* CuF6Sn (P-1, No. 2): r²SCAN second-order elastic constant C24 -11.4 GPa, second-order elastic constant C25 1.1 GPa, second-order elastic constant C26 -4.8 GPa, second-order elastic constant C34 13.7 GPa, second-order elastic constant C35 -5.7 GPa, second-order elastic constant C36 -5.0 GPa